Q: What does r²SCAN+U fit to orders, Monte Carlo give for monoclinic Fe$_2$OF$_3$ (C2/m) (transition: Curie)?
A: The Curie temperature from exchange parameters fitted to energies of magnetic configurations is 211 K.

Q: What does r²SCAN+rVV10 fit to orders, Monte Carlo give for tetragonal MnNbO$_4$ (I4$_1$md) (transition: Curie)?
A: The Curie temperature from exchange parameters fitted to energies of magnetic configurations is 89 K.

Task: estimate the r²SCAN+U fit to orders, Monte Carlo result for perovskite neodymium manganite.
Answer: Curie temperature from exchange parameters fitted to energies of magnetic configurations 167 K

Q: What does r²SCAN+U fit to orders, Monte Carlo give for monoclinic LiFe$_2$F$_6$ (P2) (transition: Curie)?
A: The Curie temperature from exchange parameters fitted to energies of magnetic configurations is 84 K.

Task: estimate the r²SCAN+U fit to orders, Monte Carlo result for triclinic MnAs$_2$O$_5$ (P1) (transition: Curie).
Answer: Curie temperature from exchange parameters fitted to energies of magnetic configurations 91 K

Task: estimate the r²SCAN+U fit to orders, Monte Carlo result for monoclinic Cd$_2$Mn$_3$O$_8$ (C2/m) (transition: Curie).
Answer: Curie temperature from exchange parameters fitted to energies of magnetic configurations 47 K

Q: What does r²SCAN+U fit to orders, Monte Carlo give for hexagonal manganese(III) fluoride (P6/m) (transition: Curie)?
A: The Curie temperature from exchange parameters fitted to energies of magnetic configurations is 171 K.

Task: estimate the r²SCAN+U fit to orders, Monte Carlo result for tetragonal SrCrF$_4$ (I4/mcm).
Answer: Curie temperature from exchange parameters fitted to energies of magnetic configurations 5 K